{"formula": "SrNi₂P₂", "sg": "I4/mmm", "case": "biaxially strained by +2.4% in the (110) plane", "xc": "r2SCAN", "density of states within about 0.2 eV of the Fermi energy [states/eV per atom]": 0.614, "energy difference ΔE with respect to the unstrained lattice [meV per atom]": 6.312, "average of the two in-plane principal stresses (tension taken as positive) [GPa]": 2.538}
{"formula": "BaCdIn3", "sg": "I-4m2", "case": "+2% uniaxial strain along [100], other dimensions held", "xc": "r2SCAN+SOC", "density of states within about 0.2 eV of the Fermi energy [states/eV per atom]": 0.332}
{"formula": "Mg₃AgZn₂", "sg": "P4/mmm", "xc": "r2SCAN", "density of states within about 0.2 eV of the Fermi energy [states/eV per atom]": 0.269, "direction-averaged Drude plasma frequency [eV]": 7.646, "in-plane Drude plasma frequency [eV]": 7.872, "c-axis Drude plasma frequency [eV]": 7.175, "orientation-averaged ρλ product [10⁻¹⁶ Ω m²]": 10.73, "(ρλ)_ab [10⁻¹⁶ Ω m²]": 10.21}
{"formula": "Zr₂S", "sg": "P6₃/mmc", "case": "[0001] axis strained uniaxially by +0.75%", "xc": "r2SCAN", "density of states within about 0.2 eV of the Fermi energy [states/eV per atom]": 0.405, "energy difference ΔE with respect to the unstrained lattice [meV per atom]": 0.845, "σ (uniaxial, tension positive) [GPa]": 1.642}
{"formula": "ZrPdIn", "sg": "P63/mmc", "xc": "rev-vdW-DF2", "density of states within about 0.2 eV of the Fermi energy [states/eV per atom]": 0.530}
{"formula": "TaRuCoZn(110) surface", "sg": "F4̄3m", "case": "12.7 Å thin film", "xc": "r2SCAN", "density of states within about 0.2 eV of the Fermi energy [states/eV per atom]": 0.509}
{"formula": "TaRuFeZn", "sg": "F-43m", "xc": "r2SCAN", "density of states within about 0.2 eV of the Fermi energy [states/eV per atom]": 0.814, "Fermi velocity averaged over the Fermi surface [10⁵ m/s]": 2.179, "spin polarization near the Fermi level [%]": -84.48, "largest single-site spin moment (m_max) [μ_B]": 1.567}
{"formula": "Heusler ZrPd2Al", "sg": "Fm-3m", "case": "+3% biaxial strain in the (001) plane, other dimensions held", "xc": "v2-sregTM", "density of states within about 0.2 eV of the Fermi energy [states/eV per atom]": 0.712, "Fermi velocity averaged over the Fermi surface [10⁵ m/s]": 3.786}